Simulation summary

r²SCAN run on Ir₂Si₂U (No. 139) finished: compression modulus = 187 GPa
r²SCAN run on Au₂Dy₅Sb (No. 140) finished: compression modulus = 71 GPa